First-principles data

At the r2SCAN+rVV10 level, CrPdTe₄ in P2/m shows a bulk modulus of 46 GPa. At the DFT (r2SCAN) level, Ga₂TiZr₂ in P4/mbm shows a bulk modulus of 119 GPa.